formula & symmetry & functional & result \\
\hline
Hf6FeAl2 & P-62m & r2SCAN meta-GGA & 5d-projected electron count per Hf site in the occupied bands 3.0; Hf 5d-band center vs. E_F (occupied states) -1.63 eV; 3d-projected electron count per Fe site in the occupied bands 6.9; Fe 3d-band center vs. E_F (occupied states) -1.88 eV; 3p-projected electron count per Al site in the occupied bands 2.4; Al 3p-band center vs. E_F (occupied states) -2.27 eV \\
NaGaMo2O8 & C2/c & r2SCAN meta-GGA & 4s-projected electron count per Ga site in the occupied bands 0.4; VBM-referenced center of mass of the occupied Ga 4s partial DOS -6.00 eV; 4p-projected electron count per Ga site in the occupied bands 0.7; VBM-referenced center of mass of the occupied Ga 4p partial DOS -4.03 eV; 4d-projected electron count per Mo site in the occupied bands 3.4; VBM-referenced center of mass of the occupied Mo 4d partial DOS -3.43 eV \\
CsZnIn2Cl5 & I4/mcm & r2SCAN+rVV10 & 5p-projected electron count per In site in the occupied bands 0.8; 3p-projected electron count per Cl site in the occupied bands 5.6; VBM-referenced center of mass of the occupied Cl 3p partial DOS -2.79 eV \\
Ba2NiIr3Sn4 & P-4m2 & r2SCAN meta-GGA & 5p-projected electron count per Ba site in the occupied bands 6.0; Ba 5p-band center vs. E_F (occupied states) -13.25 eV; 3d-projected electron count per Ni site in the occupied bands 9.0; Ni 3d-band center vs. E_F (occupied states) -1.54 eV; 5d-projected electron count per Ir site in the occupied bands 8.3; Ir 5d-band center vs. E_F (occupied states) -2.33 eV \\
Y2CoAl4Ge2 & I4/mmm & r2SCAN meta-GGA & 4d-projected electron count per Y site in the occupied bands 2.3; Y 4d-band center vs. E_F (occupied states) -2.61 eV; 3d-projected electron count per Co site in the occupied bands 8.1; Co 3d-band center vs. E_F (occupied states) -2.02 eV; 3p-projected electron count per Al site in the occupied bands 2.1; Al 3p-band center vs. E_F (occupied states) -4.02 eV \\
Ba7Ta2Nb4O21 & R-3m & r2SCAN meta-GGA & 5p-projected electron count per Ba site in the occupied bands 5.9; Ba 5p-band center vs. E_F (occupied states) -13.46 eV; 5d-projected electron count per Ta site in the occupied bands 2.4; Ta 5d-band center vs. E_F (occupied states) -6.43 eV; 4d-projected electron count per Nb site in the occupied bands 2.7; Nb 4d-band center vs. E_F (occupied states) -5.80 eV \\
PbBeSiO4 & Cm & r2SCAN meta-GGA & 6s-projected electron count per Pb site in the occupied bands 1.8; VBM-referenced center of mass of the occupied Pb 6s partial DOS -4.95 eV; 6p-projected electron count per Pb site in the occupied bands 0.8; VBM-referenced center of mass of the occupied Pb 6p partial DOS -2.78 eV; 3p-projected electron count per Si site in the occupied bands 0.9; VBM-referenced center of mass of the occupied Si 3p partial DOS -4.37 eV \\
HfCu4Sn & F-43m & r2SCAN meta-GGA & 5d-projected electron count per Hf site in the occupied bands 3.3; Hf 5d-band center vs. E_F (occupied states) -3.12 eV; 3d-projected electron count per Cu site in the occupied bands 9.7; Cu 3d-band center vs. E_F (occupied states) -3.81 eV; 5s-projected electron count per Sn site in the occupied bands 1.4; Sn 5s-band center vs. E_F (occupied states) -8.64 eV \\
RbRaNbS4 & P2_1/m & r2SCAN+rVV10 & 4p-projected electron count per Rb site in the occupied bands 6.0; VBM-referenced center of mass of the occupied Rb 4p partial DOS -9.69 eV; 4d-projected electron count per Nb site in the occupied bands 3.9; 3p-projected electron count per S site in the occupied bands 4.8; VBM-referenced center of mass of the occupied S 3p partial DOS -1.42 eV \\
YCo4Ga & P6/mmm & r2SCAN meta-GGA & 4d-projected electron count per Y site in the occupied bands 2.3; Y 4d-band center vs. E_F (occupied states) -2.66 eV; 3d-projected electron count per Co site in the occupied bands 7.8; Co 3d-band center vs. E_F (occupied states) -2.65 eV; 4s-projected electron count per Ga site in the occupied bands 1.3; Ga 4s-band center vs. E_F (occupied states) -7.32 eV \\
MgPdAu & P6_3/mmc & r2SCAN meta-GGA & 4d-projected electron count per Pd site in the occupied bands 9.6; Pd 4d-band center vs. E_F (occupied states) -2.50 eV; 5d-projected electron count per Au site in the occupied bands 9.8; Au 5d-band center vs. E_F (occupied states) -4.91 eV \\
SiSeS & P2_1/c & r2SCAN+rVV10 & 3p-projected electron count per Si site in the occupied bands 2.2; 4p-projected electron count per Se site in the occupied bands 4.4; VBM-referenced center of mass of the occupied Se 4p partial DOS -2.00 eV; 3p-projected electron count per S site in the occupied bands 4.5; VBM-referenced center of mass of the occupied S 3p partial DOS -2.56 eV \\
Ga2Te2Se & Cc & r2SCAN+rVV10 & 4s-projected electron count per Ga site in the occupied bands 1.1; VBM-referenced center of mass of the occupied Ga 4s partial DOS -7.03 eV; 4p-projected electron count per Ga site in the occupied bands 1.9; 5s-projected electron count per Te site in the occupied bands 1.7; VBM-referenced center of mass of the occupied Te 5s partial DOS -11.01 eV; 5p-projected electron count per Te site in the occupied bands 4.2 \\